Within r²SCAN, MgTi2Mo (P4/mmm) is found to have a states at the Fermi level per eV per atom of its element (Ti 3d) of 1.15 and a states at the Fermi level per eV per atom of its element (Mo 4d) of 0.53.

Sc2Nb3Si4 (P21/c) was studied in r²SCAN, where its states at the Fermi level per eV per atom of its element (Sc 3d) equals 0.49, its states at the Fermi level per eV per atom of its element (Nb 4d) equals 0.70 and its states at the Fermi level per eV per atom of its element (Si 3p) equals 0.11.

Ti4TaRh5 (P4/mmm) was studied in r²SCAN, where its states at the Fermi level per eV per atom of its element (Ti 3d) equals 0.98, its states at the Fermi level per eV per atom of its element (Ta 5d) equals 0.57 and its states at the Fermi level per eV per atom of its element (Rh 4d) equals 0.34.

TiVGa2 (P4/mmm) was studied in r²SCAN, where its states at the Fermi level per eV per atom of its element (Ti 3d) equals 0.85, its states at the Fermi level per eV per atom of its element (V 3d) equals 0.67, its states at the Fermi level per eV per atom of its element (Ga 4s) equals 0.010 and its states at the Fermi level per eV per atom of its element (Ga 4p) equals 0.12.

Within r²SCAN, Y3Cu2Ga (P4/mmm) is found to have a states at the Fermi level per eV per atom of its element (Y 4d) of 0.84, a states at the Fermi level per eV per atom of its element (Cu 3d) of 0.10, a states at the Fermi level per eV per atom of its element (Ga 4s) of 0.028 and a states at the Fermi level per eV per atom of its element (Ga 4p) of 0.35.

Within r²SCAN, Y2PdSi3 (Imm2) is found to have a states at the Fermi level per eV per atom of its element (Y 4d) of 0.73, a states at the Fermi level per eV per atom of its element (Pd 4d) of 0.19 and a states at the Fermi level per eV per atom of its element (Si 3p) of 0.26.

NbV4Ru5 (P4/mmm) was studied in r²SCAN, where its states at the Fermi level per eV per atom of its element (Nb 4d) equals 0.55, its states at the Fermi level per eV per atom of its element (V 3d) equals 1.24 and its states at the Fermi level per eV per atom of its element (Ru 4d) equals 0.50.

Within r2SCAN+rVV10, KTl2IrBr8 (P2/m) is found to have a states at the Fermi level per eV per atom of its element (Tl 6s) of 0.86, a states at the Fermi level per eV per atom of its element (Tl 6p) of 0.011, a states at the Fermi level per eV per atom of its element (Ir 5d) of 0.75 and a states at the Fermi level per eV per atom of its element (Br 4p) of 0.44.

Within r²SCAN, Sc2ZrAu6 (C2/m) is found to have a states at the Fermi level per eV per atom of its element (Sc 3d) of 0.54, a states at the Fermi level per eV per atom of its element (Zr 4d) of 0.70 and a states at the Fermi level per eV per atom of its element (Au 5d) of 0.049.

Within r²SCAN, titanium aluminide (Pmma) is found to have a states at the Fermi level per eV per atom of its element (Ti 3d) of 0.87 and a states at the Fermi level per eV per atom of its element (Al 3p) of 0.11.

Within r²SCAN, LiEu2Fe2N3 (C2/c) is found to have a states at the Fermi level per eV per atom of its element (Eu 5d) of 0.084, a states at the Fermi level per eV per atom of its element (Eu 4f) of 0.47, a states at the Fermi level per eV per atom of its element (Fe 3d) of 0.069 and a states at the Fermi level per eV per atom of its element (N 2p) of 0.039.

MgFePd2 (P4/mmm) was studied in r²SCAN, where its states at the Fermi level per eV per atom of its element (Fe 3d) equals 1.06 and its states at the Fermi level per eV per atom of its element (Pd 4d) equals 0.19.

Within r2SCAN+U, Cs2Cu2PuO6 (C2/m) is found to have a states at the Fermi level per eV per atom of its element (Cu 3d) of 0.12, a states at the Fermi level per eV per atom of its element (Pu 6d) of 0.008, a states at the Fermi level per eV per atom of its element (Pu 5f) of 0.075 and a states at the Fermi level per eV per atom of its element (O 2p) of 0.024.

SrBi3 (Pm-3m) was studied in r2SCAN+rVV10, where its states at the Fermi level per eV per atom of its element (Sr 4d) equals 0.22, its states at the Fermi level per eV per atom of its element (Bi 6s) equals 0.033 and its states at the Fermi level per eV per atom of its element (Bi 6p) equals 0.43.

Within r²SCAN, Sc2NbC2 (C2/c) is found to have a states at the Fermi level per eV per atom of its element (Sc 3d) of 0.47, a states at the Fermi level per eV per atom of its element (Nb 4d) of 0.46 and a states at the Fermi level per eV per atom of its element (C 2p) of 0.083.

SrBiMn2O6 (Cm) was studied in r2SCAN+U, where its states at the Fermi level per eV per atom of its element (Sr 4d) equals 0.003, its states at the Fermi level per eV per atom of its element (Bi 6s) equals 0.004, its states at the Fermi level per eV per atom of its element (Bi 6p) equals 0.005, its states at the Fermi level per eV per atom of its element (Mn 3d) equals 0.30 and its states at the Fermi level per eV per atom of its element (O 2p) equals 0.070.

Within r²SCAN, SrAu (Cmcm) is found to have a states at the Fermi level per eV per atom of its element (Sr 4d) of 0.73 and a states at the Fermi level per eV per atom of its element (Au 5d) of 0.045.

LaCu2AlSi (P4/nmm) was studied in r²SCAN, where its states at the Fermi level per eV per atom of its element (La 5d) equals 0.72, its states at the Fermi level per eV per atom of its element (La 4f) equals 0.075, its states at the Fermi level per eV per atom of its element (Cu 3d) equals 0.13, its states at the Fermi level per eV per atom of its element (Al 3p) equals 0.40 and its states at the Fermi level per eV per atom of its element (Si 3p) equals 0.38.

Within r2SCAN+rVV10, Ag3RuBr7 (Cm) is found to have a states at the Fermi level per eV per atom of its element (Ag 4d) of 0.067, a states at the Fermi level per eV per atom of its element (Ru 4d) of 0.43 and a states at the Fermi level per eV per atom of its element (Br 4p) of 0.078.

NiPt9Cu2 (P4/mmm) was studied in r²SCAN, where its states at the Fermi level per eV per atom of its element (Ni 3d) equals 1.27, its states at the Fermi level per eV per atom of its element (Pt 5d) equals 0.77 and its states at the Fermi level per eV per atom of its element (Cu 3d) equals 0.22.

Within r²SCAN, MgTi2Sn (P4/mmm) is found to have a states at the Fermi level per eV per atom of its element (Ti 3d) of 1.05, a states at the Fermi level per eV per atom of its element (Sn 5s) of 0.008 and a states at the Fermi level per eV per atom of its element (Sn 5p) of 0.16.

YMgRhIn3 (Pmma) was studied in r²SCAN, where its states at the Fermi level per eV per atom of its element (Y 4d) equals 0.55, its states at the Fermi level per eV per atom of its element (Rh 4d) equals 0.28, its states at the Fermi level per eV per atom of its element (In 5s) equals 0.024 and its states at the Fermi level per eV per atom of its element (In 5p) equals 0.30.

Ni5IrZn6 (Cmmm) was studied in r²SCAN, where its states at the Fermi level per eV per atom of its element (Ni 3d) equals 0.58, its states at the Fermi level per eV per atom of its element (Ir 5d) equals 0.34 and its states at the Fermi level per eV per atom of its element (Zn 3d) equals 0.011.

Within r²SCAN, Ba2Pd3PtIn4 (P-4m2) is found to have a states at the Fermi level per eV per atom of its element (Ba 5d) of 0.54, a states at the Fermi level per eV per atom of its element (Pd 4d) of 0.20, a states at the Fermi level per eV per atom of its element (Pt 5d) of 0.30, a states at the Fermi level per eV per atom of its element (In 5s) of 0.071 and a states at the Fermi level per eV per atom of its element (In 5p) of 0.65.